[HSE06, harmonic, at constant volume] CrO2 (chromium(IV) oxide) (space group Pnma): harmonic heat capacity at 298 K by HSE06 = 51.6 J/(mol K)
[HSE06, harmonic, at constant volume] CuFeO3 (space group R-3): harmonic heat capacity at 298 K by HSE06 = 94.5 J/(mol K)